compound & space group & system & measured & method & remark & result \\
\hline
Na2CaPuSe4 & P2/m & - & - & r2SCAN+rVV10 shifted to the HSE06 gap & - & calculated energy difference ΔE (absorption onset minus band gap) 0.09 eV; direct-transition absorption onset at α = 10 × 10⁴ cm⁻¹ 1.95 eV; direct optical absorption coefficient α at λ = 589 nm 15 per μm; ideal PCE at 0.5 μm absorber thickness (direct transitions only) 28.8 % \\
HfAc$_2$N$_2$S$_2$ & I4/mmm & +3% uniaxial deformation along [001], cell otherwise fixed & - & hybrid DFT (HSE06) & - & calculated energy gap 2.01 eV \\
Rh$_2$MgBa$_3$O$_9$ & P6$_3$/mmc & for T = 300 K & - & DFT (r2SCAN) & - & third-order force as a percentage of the second-order force for classical thermal displacements 16; % of heat-carrying phonon scattering from 4ph processes 7; percentage contribution of tunneling to thermal conductivity 9 \\
Au$_2$Ti & I4/mmm & +2.4% (100) biaxial strain & - & hybrid DFT (HSE06) & - & calculated energy gap 0.00 eV \\
PaAuKTe$_4$ & P2$_1$/m & - & - & r2SCAN+rVV10 & - & occupation n_3p per K atom 6.0; band center ε_3p − E$_F$ of occupied K states -14.79 eV; occupation n_5d per Au atom 9.7; band center ε_5d − E$_F$ of occupied Au states -4.80 eV; occupation n_6d per Pa atom 2.9; occupation n_5f per Pa atom 1.8 \\
ZnNiSb$_2$ & P$\bar{3}$m1 & - & - & DFT (r2SCAN) & - & volume 19.7 Å³ per atom \\
arsenic (As) & R$\bar{3}$m & - & As (trigonal, R-3m): density 5.7 g/cm³ (298 K) & r2SCAN+rVV10 & - & mass per unit volume 5.24 g/cc; energy relative to competing phases 7 meV/atom; atomisation energy per atom 3.05 eV/atom; N(E$_F$) 0.12 per eV per atom \\
YAuOSe & Cmme & H substituting for O, 1 in 8 & - & DFT (r2SCAN) & - & cell length a 5.534 Å; b 5.594 Å; c-axis lattice parameter 9.579 Å; average of the 4 shortest interatomic distances from the doping site 2.343 Å; relative change in volume per atom -1.457 % \\
Mg2Sn2S3Se & R-3m & - & - & PET-OMat-S (machine-learned potential) & - & formation enthalpy -0.86 eV/atom \\
KRhBr4 & C2/c & - & - & r2SCAN+rVV10 & - & m* of holes at 7° from the normal to (001) 3.5 mₑ; hole effective mass m$_h$* at 7° from [100] 12 mₑ; b-axis hole mass m$_h$,b 17 mₑ \\
Cu$_2$CsCl$_2$I & P2$_1$/m & - & - & DFT (PBEsol) & - & volume 27.7 Å³ per atom \\
MgInAlSe4 & I-4 & - & - & r2SCAN+rVV10 & without LO-TO splitting & highest Γ-point phonon frequency 370 cm-1 \\